Simulation summary

orthorhombic BiTa2O6F (space group Imma), electron transport by r²SCAN with spin–orbit coupling → maximum power factor divided by relaxation time at 300 K 6.2 ×10¹⁰ W/(m K² s), maximum power factor divided by relaxation time at 600 K 16 ×10¹⁰ W/(m K² s), maximum power factor divided by relaxation time at 900 K 25 ×10¹⁰ W/(m K² s)
orthorhombic Sr3As4 (space group Fdd2), electron transport by r²SCAN with spin–orbit coupling (remark: The undoped crystal's own electrons and holes change the coefficient by 10 μV/K or more up to 10¹⁹ per cm³ at 900 K, and the second set's often at heavier doping and lower temperature too. Those values hang on the gap, and on giving electrons and holes the same relaxation time. r2SCAN usually makes a gap too narrow. HSE06 gives these bands a gap of 1.12 eV) → maximum power factor divided by relaxation time at 300 K 9.0 ×10¹⁰ W/(m K² s), maximum power factor divided by relaxation time at 600 K 25 ×10¹⁰ W/(m K² s), maximum power factor divided by relaxation time at 900 K 37 ×10¹⁰ W/(m K² s)